Simulation summary

## LaY3O6 [C2], interstitial H, in the growth that favours it most
r2SCAN with HSE06 band edges results
remark: further charges may be stable
ΔE_f(q = +1) with the Fermi energy at the VBM: -1.96 eV
ΔE_f(q = -1) with the Fermi energy at the VBM: 4.38 eV

## lutetium hafnium tantalum nitride (LuHfTaN4) [P21/c]
r2SCAN meta-GGA results
incompressibility: 229 GPa